First-principles data

## Mg4Rh2Ag [R-3m]
r2SCAN meta-GGA results
density of states at the Fermi level: 0.33 per eV per atom

## Pd3ScO6 [Cmmm]
r2SCAN meta-GGA results
4d-projected local density of states at the Fermi level per eV per palladium atom: 0.44
3d-projected local density of states at the Fermi level per eV per scandium atom: 0.14
2p-projected local density of states at the Fermi level per eV per oxygen atom: 0.14

## NdTeCl [P4/nmm], holes
r²SCAN+SOC results
remark: The undoped crystal's own electrons and holes change the coefficient by 10 μV/K or more up to 10¹⁸ per cm³ at 600 K and up to 10¹⁹ at 900 K, and the second set's often at heavier doping and lower temperature too. Those values hang on the gap, and on giving electrons and holes the same relaxation time. r2SCAN usually makes a gap too narrow. In the DFT code and without spin-orbit coupling, HSE06 gives these bands a gap of 1.00 eV
Seebeck coefficient α for a doping density of 1e+18/cm³ at 300 K: 398 μV/K
Seebeck coefficient α for a doping density of 1e+19/cm³ at 300 K: 210 μV/K
Seebeck coefficient α for a doping density of 1e+20/cm³ at 300 K: 81 μV/K
Seebeck coefficient α for a doping density of 1e+21/cm³ at 300 K: 21 μV/K

## Fe7Co [Pmmm]
r2SCAN meta-GGA results
stiffness coefficient c11: 250 GPa
stiffness coefficient c12: 156 GPa
stiffness coefficient c13: 148 GPa
stiffness coefficient c22: 291 GPa
stiffness coefficient c23: 96.0 GPa
stiffness coefficient c33: 296 GPa

## C8H12Cl2CuN6 [P21/c]
r²SCAN+rVV10 results
stiffness coefficient c11: 40.0 GPa
stiffness coefficient c12: 15.9 GPa
stiffness coefficient c13: 14.5 GPa
stiffness coefficient c22: 27.2 GPa
stiffness coefficient c23: 11.1 GPa
stiffness coefficient c33: 14.7 GPa

## NbVW2 [F-43m]
r2SCAN meta-GGA results
CIELAB lightness: 79
color coordinate a*: 0.00
CIELAB b*: 0.00
CIELAB chroma C*: 0.00

## Mg8RuSn2 [Immm]
r2SCAN meta-GGA results
Im ε_inter at ħω = 3 eV: 20
Im ε_inter at ħω = 5 eV: 3.9

## TlErP2Se6 [P21]
r²SCAN+rVV10 and r²SCAN results
stiffness coefficient c44: 21.6 GPa
stiffness coefficient c55: 12.6 GPa
stiffness coefficient c66: 19.8 GPa
stiffness coefficient c15: 0.3 GPa
stiffness coefficient c25: 2.5 GPa
stiffness coefficient c35: 3.6 GPa